DFT results

trigonal RbCaVCl6 (space group P312) by DFT-PBEsol (remark: another spin order may be lower) => magnetic moment per formula unit 2.00 μB
hexagonal U2Ni3Al (space group P6_3/mmc) by PBEsol+SOC (remark: doubtful; another spin order may be lower) => magnetic moment per formula unit 1.17 μB
orthorhombic FeNi3B4 (space group Pmm2) by DFT-r2SCAN (remark: another spin order may be lower) => magnetic moment per formula unit 1.64 μB
tetragonal Tl2AlF5 (space group P4/mmm) by DFT-r2SCAN => magnetic moment per formula unit 0.00 μB
hexagonal KMnP3O9 (space group P-6c2) by r2SCAN+U => magnetic moment per formula unit 0.00 μB
orthorhombic LaYGe3 (space group Cmme) by DFT-r2SCAN => magnetic moment per formula unit 0.00 μB
orthorhombic PrIrPt (space group Imma) by DFT-r2SCAN (remark: another spin order may be lower) => magnetic moment per formula unit 2.20 μB
monoclinic Li4Ti5Fe3O16 (space group Cm) by DFT-r2SCAN (remark: another spin order may be lower) => magnetic moment per formula unit 4.12 μB
orthorhombic HfWV2O8 (space group Pmmm) by DFT-PBEsol (remark: another spin order may be lower) => magnetic moment per formula unit 3.34 μB
rhombohedral BaThI6 (space group R-3) by DFT-r2SCAN => magnetic moment per formula unit 0.00 μB
cubic perovskite SrZrO3 by r2SCAN+rVV10 => magnetic moment per formula unit 0.00 μB
monoclinic Sr2GdWO6 (space group C2/m) by r2SCAN+U => magnetic moment per formula unit 0.00 μB